When CH3CoNa3O7P2 (space group No. 11) is calculated with r2SCAN+rVV10, the volume of the conventional unit cell (34 atoms) is 384.2 Å³ and the volume per atom is 11.30 Å³.